Computed values

* HfAuAl (F-43m), for T = 600 K: r²SCAN frequency below which heat is carried in 100 nm grains (50%) 70 cm-1, frequency below which heat is carried in 100 nm grains (90%) 120 cm-1
* Cd2STe (I-42d), neutral tellurium-on-sulfur antisite defect, 40-atom host supercell: TPSSh calculated widest gap near the Fermi level 1.551 eV, calculated gap between filled and empty levels 1.551 eV
* Sn6H16O4P2 (P-1), +0.75% biaxial strain in the (100) plane: r²SCAN mean electron mass 0.59 electron masses
* Y2NS (P63/mmc): PBEsol energy of formation -2.0 eV per atom
* MnAs2O6 (P-31m), at 600 K: r²SCAN+U frequency below which heat is carried (50%) 107 cm-1, frequency below which heat is carried (90%) 396 cm-1
* ScZr2NiCu2Ga3 (Amm2): r²SCAN absorption of a small sphere in water (400 to 700 nm) 14 μm²/μm³, absorption of a small sphere in water (700 to 1350 nm) 5.3 μm²/μm³
* Sr2Rh2Al (C2/c): r²SCAN colour CIELAB (L*) 77, colour CIELAB (a*) -2, colour CIELAB (b*) 5, colour CIELAB (C*) 5
* HfSiO4 (I41/amd), complex of fluorine on the oxygen site and nitrogen on the oxygen site: HSE06 (remark: F_O–N_O(+5) may not be converged; the host may rearrange around F_O–N_O(+5)) metastable transition level above valence band (+5/+4) 0.75 eV, metastable transition level below conduction band (+5/+4) 6.49 eV
* NiO2F2 (P-1), uniaxial [010] strain of +1.2%: r²SCAN+rVV10 (remark: without LO-TO splitting) top optical phonon 1252 cm⁻¹
* Pb5Zr4TiO15 (Cm): GW (G₀W₀@r²SCAN) quasiparticle weight at valence top 0.77, quasiparticle weight at conduction bottom 0.76, calculated band gap with spin-orbit coupling 4.40 eV
* Sc2InIrO8 (Cmmm): r²SCAN elastic constant (C11) 380 GPa, elastic constant (C12) 38.8 GPa, elastic constant (C13) 140 GPa, elastic constant (C22) 309 GPa, elastic constant (C23) 118 GPa, elastic constant (C33) 338 GPa
* Mg2CdZn3S6 (P3m1): PBEsol elastic Debye temperature 304.8 K
* Bi14O16(SeO4)5 (C2): r²SCAN (remark: signs depend on the cell's orientation) Pockels coefficient (r32) 1.61 pm/V, Pockels coefficient (r43) 1.03 pm/V, Pockels coefficient (r22) 0.72 pm/V, Pockels coefficient (r41) 0.71 pm/V, Pockels coefficient (r52) 0.48 pm/V, Pockels coefficient (r61) -0.38 pm/V
* In2GeSe (I-42d), Sn on In's site, in the growth that favours it most: r²SCAN+rVV10 with HSE06 band edges formation energy with Fermi level at valence band top (charge +1) 0.12 eV, formation energy with Fermi level at valence band top (charge 0) 0.61 eV
* AcScO2Se (P4mm): r²SCAN + spin-orbit coupling r2SCAN gap with the coupling 2.77 eV
* PbTiSnO6 (P-1): r²SCAN+rVV10 net moment 0.0 μB per atom
* AcBrF2 (Cmcm): r²SCAN mean Bader basin volume (Ac) 21.6 Å³, mean Bader basin volume (Br) 37.7 Å³, mean Bader basin volume (F) 14.3 Å³
* alpha-GaN, complex of arsenic on the nitrogen site and a nitrogen interstitial: HSE06 (remark: As_N–N_i(+3) has rearranged away from the named sites) transition level above valence band (+3/+1) 1.34 eV, transition level below conduction band (+3/+1) 1.85 eV
* AgGa0.233In0.767O2 (R-3m), random-alloy phase: HSE06 calculated band gap with spin-orbit coupling 1.65 eV, least direct gap at the points calculated 2.67 eV, calculated gap bowing 0.30 eV
* Rb2CaThSe4 (P2/m): r²SCAN+rVV10 energy above hull 3 meV/atom, cohesive energy 4.58 eV/atom, density 4.92 g/cm³, formation energy with spin-orbit coupling -1.952 eV/atom
* La5YGe4 (Cc): r²SCAN energy of formation -0.9 eV per atom
* Sr2TiGeO6 (Fm-3m): HISS bulk modulus 213 GPa
* K2MgH4 (I4/mmm), H vacancy, site 4e at 0 0 0.15: HSE06 transition level above valence band (+1/0) 2.77 eV, transition level below conduction band (+1/0) 1.74 eV, transition level above valence band (0/-1) 4.09 eV, transition level below conduction band (0/-1) 0.42 eV
* Sr2Cu3InGe4 (P-4m2): r²SCAN shear modulus 38.0 GPa, Young's modulus 97.2 GPa, Poisson ratio 0.28, density 6.48 g/cm³, hydrostatic bulk modulus 72.7 GPa, universal anisotropy index 0.22
* Y2Nb4Al3C3 (C2/c): r²SCAN plasma frequency 2.04 eV, rms Fermi velocity 2.34 ×10⁵ m/s, resistivity times mean free path 30.4 ×10⁻¹⁶ Ω m², lowest plasma frequency 1.84 eV, highest plasma frequency 2.33 eV, resistivity times mean free path along best axis 23.9 ×10⁻¹⁶ Ω m²
* 4H-BaRuO3: r²SCAN mean Bader basin volume (Ba) 21.8 Å³, mean Bader basin volume (Ru) 10.4 Å³, mean Bader basin volume (O) 12.0 Å³
* Cs2Se2 (Pbam): r²SCAN+rVV10 shifted to the HSE06 gap refractive index at 589 nm (along a) 2.21, refractive index at 589 nm (along b) 2.36, refractive index at 589 nm (along c) 2.03
* Sr3Pd2Au2Ge4 (Immm): r²SCAN unscreened plasma energy of free electrons 4.03 eV, least unscreened plasma energy over polarisations 3.73 eV, lowest plasmon 12.64 eV, plasmonic quality −ε1/ε2 at 633 nm 0.35, sunlight absorbed by an opaque piece 42 %
* SrMgAg2 (R-3m): r²SCAN shear modulus 18.1 GPa, Young's modulus 46.6 GPa, Poisson ratio 0.29, density 5.19 g/cm³, hydrostatic bulk modulus 34.9 GPa, universal anisotropy index 0.37
* Li4HfS4 (I-42m): PBEsol elastic constant C13 18.06 GPa, elastic constant C33 29.67 GPa, elastic constant C44 10.80 GPa, Poisson's ratio (Hill average) 0.284, longitudinal speed of sound in a polycrystal 3.941 km/s, transverse speed of sound in a polycrystal 2.163 km/s
* Sn5TeSe4 (I4): r²SCAN+rVV10 shear modulus 13.3 GPa, Young's modulus 35.9 GPa, Poisson ratio 0.35, density 6.10 g/cm³, hydrostatic bulk modulus 38.5 GPa, universal anisotropy index 65
* Bi2S6O21 (P-1), nitrogen on the oxygen site, site multiplicity 2, Wyckoff letter i, coordinates 0.26, 0.72, 0.44: r²SCAN with HSE06 band edges transition level above valence band (+1/0) 0.76 eV, transition level below conduction band (+1/0) 5.19 eV, transition level above valence band (0/-1) 2.08 eV, transition level below conduction band (0/-1) 3.88 eV